DFT results

Q: What does PBE give for cadmium mercury zinc selenide (CdHgZnSe3) (Imm2)?
A: The volume of the conventional unit cell is 337.7 Å³, the number of formula units Z is 2 and the volume per atom is 28.14 Å³.

Task: estimate the rev-vdW-DF2 result for RuAg2O5 (I4mm).
Answer: volume of the conventional unit cell (Z = 2) 241.0 Å³ and volume per atom 15.06 Å³

Q: What does PET-OMAD-S (machine-learned potential) give for Sn5S2Te3 (R-3m)?
A: The volume of the conventional unit cell (hexagonal axes) is 835.2 Å³ and the number of formula units Z is 3.

Task: estimate the SevenNet-l3i5+D3(BJ) (machine-learned potential) result for ZrGe3O8 (C222).
Answer: volume of the conventional unit cell 280.5 Å³ and number of atoms in the cell 24

Task: estimate the PBEsol result for ordered La2Ru2Al0.5Ga0.5 (C2).
Answer: volume of the conventional unit cell 424.0 Å³, number of atoms in the cell 20 and volume per atom 21.20 Å³

Task: estimate the GFN1-xTB (tight binding) result for In3AlGa2N6 (P31m).
Answer: volume of the conventional unit cell 179.1 Å³ and number of formula units Z 1

Task: estimate the r2SCAN+rVV10 result for PdTe2 (Pnnm).
Answer: volume of the conventional unit cell (Z = 2) 152.9 Å³ and volume per atom 25.49 Å³

Task: estimate the revTPSS result for calcium zirconium titanium oxide (Ca2ZrTiO6) (P4/mmm).
Answer: volume of the conventional unit cell 129.3 Å³, number of formula units Z 1 and volume per atom 12.93 Å³

Task: estimate the LDA result for vanadium titanium molybdenum silicide (VTi2MoSi8) (P4/mmm).
Answer: volume of the conventional unit cell (12 atoms) 158.2 Å³

Q: What does r2SCAN+rVV10 give for thallium rhenium chloride (TlReCl6) (R-3)?
A: The volume of the conventional unit cell (hexagonal axes) is 594.0 Å³ and the number of formula units Z is 3.

Task: estimate the SevenNet-0+D3(BJ) (machine-learned potential) result for lanthanum gold oxide (LaAuO2) (P2/c).
Answer: volume of the conventional unit cell 143.3 Å³ and number of formula units Z 2

Task: estimate the PET-OMAD-S (machine-learned potential) result for InAl2BP4 (P3m1).
Answer: volume of the conventional unit cell 154.4 Å³ and number of atoms in the cell 8

Q: What does PBE give for Sn3PbS4 (Pm-3m)?
A: The volume of the conventional unit cell (Z = 1) is 204.4 Å³.

Q: What does PBE give for magnesium copper oxide (Mg5CuO6) (C2/m)?
A: The volume of the conventional unit cell (Z = 2) is 231.0 Å³.

Task: estimate the PBEsol result for magnesium indium aluminum selenide (MgInAlSe4) (I-4).
Answer: volume of the conventional unit cell 373.9 Å³, number of formula units Z 2 and volume per atom 26.71 Å³

Q: What does r2SCAN give for KGaSe2 (I4/mcm)?
A: The volume of the conventional unit cell is 421.8 Å³ and the number of atoms in the cell is 16.